Q: What does r²SCAN give for Be$_2$Gd$_2$GeO$_7$ (P-42$_1$m, no. 113) (calculated at 600 K)?
A: The median mean free path of heat carriers is 43 nm, the median phonon group velocity (heat-carrying modes) is 3.3 km/s and the median lifetime of heat-carrying phonons is 9.0 ps.

Task: estimate the r²SCAN result for copper aluminate (Cm, no. 8) (calculated at 600 K).
Answer: median mean free path of heat carriers 10 nm, median phonon group velocity (heat-carrying modes) 3.8 km/s and median lifetime of heat-carrying phonons 2.5 ps

Task: estimate the r²SCAN result for In$_2$GeS$_4$ (Pnma, no. 62) (calculated at 600 K).
Answer: median mean free path of heat carriers 12 nm, median phonon group velocity (heat-carrying modes) 1.8 km/s and median lifetime of heat-carrying phonons 7.0 ps

Q: What does r²SCAN give for Au$_2$HgF$_8$ (P4/mcc, no. 124) (calculated at 300 K)?
A: The median mean free path of heat carriers is 11 nm, the median phonon group velocity (heat-carrying modes) is 1.3 km/s and the median lifetime of heat-carrying phonons is 8.2 ps.